Task: estimate the HSE06 hybrid DFT result for WB$_2$O$_6$ in C2.
Answer: calculated band-gap energy 3.96 eV

Task: estimate the PET-OMAD-S (machine-learned potential) result for ordered Cd$_{0.5}$Hg$_{0.5}$Te in R3m.
Answer: arithmetic mean of the Voigt and Reuss shear moduli 10.50 GPa, aggregate Young's modulus Y (VRH) 28.89 GPa, elastic stiffness constant C$_{11}$ 57.62 GPa, elastic stiffness constant C$_{12}$ 31.96 GPa, elastic stiffness constant C$_{13}$ 27.38 GPa and elastic stiffness constant C$_{33}$ 60.81 GPa